Computed values

AgMgPt₂O₆ (Cmmm) was studied in r²SCAN, where its b-axis electron effective mass equals 1.8 m₀, its electron effective mass along c equals 3.0 m₀ and its effective electron mass in the a direction equals 27 m₀.

AgHg₂PdF₈ (P2/m) was studied in r²SCAN, where its b-axis electron effective mass equals 1.7 m₀, its electron effective mass along c equals 9.8 m₀ and its effective electron mass in the a direction equals 45 m₀.

Within r²SCAN, CaMoN₃ (C2/m) is found to have a b-axis electron effective mass of 2.1 m₀, a me* at 9° from a of 2.2 m₀ and an electron effective mass me* at 9° from the (001) normal of 6.9 m₀.

Within r²SCAN, Ca3P2S8 (P-3m1) is found to have a me* in the ab plane of 0.40 m₀ and an electron effective mass along c of 3.8 m₀.

Within r2SCAN+U, Fe₂PaTiO₆ (P1) is found to have an effective mass of electrons at an angle of 10° to [11̄0] of 18 m₀ and an effective mass of electrons at an angle of 9° to [011̄] of 29 m₀.

Pb₂TmPaS₆ (R3) was studied in r2SCAN+rVV10, where its electron effective mass along c equals 38 m₀.

fergusonite-type SmTaO₄ was studied in r²SCAN, where its effective mass of electrons at an angle of 14° to the crystallographic c axis equals 0.95 m₀, its b-axis electron effective mass equals 1.5 m₀ and its CB effective mass me* at 14° from the a* direction equals 1.7 m₀.

Cu₂BeSnSe₄ (I4̄) was studied in r²SCAN, where its me* in the ab plane equals 0.13 m₀ and its electron effective mass along c equals 0.15 m₀.